{"compound": "lithium magnesium orthosilicate (Li2MgSiO4)", "space_group": "Pc", "method": "DFT-r2SCAN", "unit cell volume (Z = 2) [Å³]": 163.8, "volume per atom [Å³]": 10.24}
{"compound": "Al5PAs4", "space_group": "I-4", "method": "MACE-MPA-0 (machine-learned potential)", "unit cell volume [Å³]": 456.1, "number of formula units Z": 2}
{"compound": "Zn5S3Se2", "space_group": "Cm", "method": "Stillinger-Weber (force field)", "unit cell volume [Å³]": 421.9, "number of formula units Z": 2, "volume per atom [Å³]": 21.10}
{"compound": "Y2BeAlBO7", "space_group": "P21", "method": "DFT-r2SCAN", "unit cell volume (Z = 2) [Å³]": 252.0, "volume per atom [Å³]": 10.50}